1. NbZrO4 [P-4m2, #115]: SevenNet-0 (machine-learned potential) volume of the conventional unit cell (Z = 1) 68.43 Å³
2. HfCu4Be [R3m, #160]: DFT-r2SCAN unit cell volume (hexagonal axes, Z = 3) 223.2 Å³, volume per atom 12.40 Å³
3. WPb2 [P6_422, #181]: CHGNet 0.3.0 (machine-learned potential) unit-cell volume (Z = 3) 213.5 Å³, volume per atom 23.72 Å³
4. Zn5S3Te2 [I-4m2, #119]: DFT-PBE cell volume V 472.9 Å³, number of atoms in the cell 20